{"compound": "Pt2Co3Si10", "space_group": "R-3m", "method": "PBE", "cell volume (hexagonal axes, 45 atoms) [Å³]": 637.9}